[r2SCAN] cubic MnRuPdAl in F-43m, No. 216: C11 = 253 GPa, C12 = 151 GPa, C44 = 116 GPa
[r2SCAN] CaLa3Mg in C2/m: C11 = 35.3 GPa, C12 = 18.2 GPa, C13 = 15.7 GPa, C22 = 36.8 GPa, C23 = 16.2 GPa, C33 = 32.3 GPa
[r2SCAN] orthorhombic Gd3Zn11 in Immm, No. 71: C44 = 51.7 GPa, C55 = 36.1 GPa, C66 = 56.9 GPa
[r²SCAN+U] rhombohedral MgFe2SnO6 in R3, No. 146: C11 = 328 GPa, C12 = 148 GPa, C13 = 115 GPa, C33 = 286 GPa, C44 = 83.5 GPa, C14 = 12.8 GPa
[r2SCAN] tetragonal Ca3ScZn4 in P4/mmm, No. 123: C11 = 70.5 GPa, C12 = 34.6 GPa, C13 = 28.7 GPa, C33 = 77.6 GPa, C44 = 39.0 GPa, C66 = 44.2 GPa
[r2SCAN] monoclinic TiNb10 in C2/m, No. 12: C44 = 31.7 GPa, C55 = 41.7 GPa, C66 = 39.1 GPa, C15 = 10.1 GPa, C25 = -20.5 GPa, C35 = 8.7 GPa
[r2SCAN] BaMgZn2 in Pnma: C11 = 44.0 GPa, C12 = 25.4 GPa, C13 = 27.8 GPa, C22 = 59.2 GPa, C23 = 19.3 GPa, C33 = 46.6 GPa
[r2SCAN] orthorhombic magnesium tantalate in Pmn2_1, No. 31: C11 = 408 GPa, C12 = 51.5 GPa, C13 = 54.7 GPa, C22 = 286 GPa, C23 = 95.9 GPa, C33 = 223 GPa
[r2SCAN] tetragonal CaCoIrP2 in I-4m2, No. 119: C11 = 264 GPa, C12 = 72.0 GPa, C13 = 65.3 GPa, C33 = 162 GPa, C44 = 88.3 GPa, C66 = 61.9 GPa
[r2SCAN] triclinic YPdF6 in P-1, No. 2: C44 = 39.6 GPa, C55 = 27.3 GPa, C66 = 22.8 GPa, C14 = 15.0 GPa, C15 = 3.2 GPa, C16 = -2.8 GPa
[r2SCAN] monoclinic Sr2TiO(AsO4)2 in Cc, No. 9: C46 = -2.3 GPa
[r²SCAN+rVV10] cubic Ag3NbS4 in P-43m, No. 215: C11 = 59.3 GPa, C12 = 10.5 GPa, C44 = 6.5 GPa